Simulation summary

Within r2SCAN, the (001) surface of Sc4GeS2 (Cmcm) (ending in half a plane of ScGe over Sc) is found to have a direction-averaged surface stress (tensile positive) of 0.6 N/m.
Zr12In3Bi (Pmmm) was studied in r2SCAN, where its μ_0M equals 0.078 T and its spin polarization of the density of states at the Fermi level equals 25 %.
Hg3SSe2 (P3m1, no. 156) (under 8 GPa pressure) was studied in Stillinger-Weber (force field), where its lowest optical phonon frequency at Γ (imaginary shown as negative) equals 22.61 cm^-1.
Within r2SCAN, TaMoCo4 (P-3m1, no. 164) is found to have a ħω_p of 2.50 eV, an rms band velocity at the Fermi level of 1.82 ×10⁵ m/s, a ρ_0 × λ of 16.3 ×10⁻¹⁶ Ω m², a minimum unscreened plasma frequency of 2.48 eV, an ω_p,max of 2.50 eV and a resistivity–mean free path product along the best axis of 16.1 ×10⁻¹⁶ Ω m².
Within r2SCAN, CsAg2VO4 (I-42m, no. 121) is found to have an electron DOS mass m_de of 1.1 mₑ, a N_c at room temperature of 2.8e+19 cm^-3, a gap to the next-higher conduction band of 1.03 eV, an effective mass of holes of 1.6 mₑ, a hole density-of-states effective mass of 1.6 mₑ and an effective DOS N_v (T = 300 K) of 5.3e+19 cm^-3.
Within r2SCAN, LiAuF4 (I4/mcm, no. 140) is found to have a lowest optical phonon frequency at Γ (imaginary shown as negative) of -97.39 cm^-1.
Within PET-OMat-S+D3(BJ) (machine-learned potential), Hf2PtS4Se2 (P3m1, no. 156) is found to have a lowest optical phonon frequency at Γ (imaginary shown as negative) of 23.78 cm^-1.
RbKFe2Br8 (P-1, no. 2) was studied in r2SCAN+U+rVV10, where its electron DOS mass m_de equals 10 mₑ, its N_c at room temperature equals 8.4e+20 cm^-3, its CB1–CB2 separation within the CBM spin channel equals 0.00 eV, its effective mass of holes equals 4.6 mₑ, its hole density-of-states effective mass equals 5.4 mₑ and its effective DOS N_v (T = 300 K) equals 3.2e+20 cm^-3.
MgSc8S4 (I4/m, no. 87) was studied in r2SCAN, where its 3d-projected local density of states at the Fermi level per eV per scandium atom equals 0.85 and its 3p-projected local density of states at the Fermi level per eV per sulfur atom equals 0.048.
Within HSE06, Ba2LaTaO6 (C2/m, no. 12) is found to have a calculated widest band gap in the vicinity of the Fermi level of 5.135 eV and a calculated HOMO-LUMO gap of 5.135 eV.
Within r2SCAN+U, Sr3AcMn2O8 (Amm2, no. 38) is found to have a number of electrons in occupied 3d states per Mn atom of 4.9, a mean energy of the filled manganese 3d states measured from the Fermi level of -4.68 eV, a number of electrons in occupied 6d states per Ac atom of 1.2, a mean energy of the filled actinium 6d states measured from the Fermi level of -3.86 eV, a number of electrons in occupied 5f states per Ac atom of 0.4 and a mean energy of the filled actinium 5f states measured from the Fermi level of -3.44 eV.
In incorporated on the Sn sublattice (In_Sn) (6-fold site) in YV6Sn6 (P6/mmm, no. 191) (16.7% In substitution) was studied in r2SCAN+SOC, where its electronic DOS in a window of about ±0.4 eV centered on the Fermi energy equals 0.634 states/eV per atom.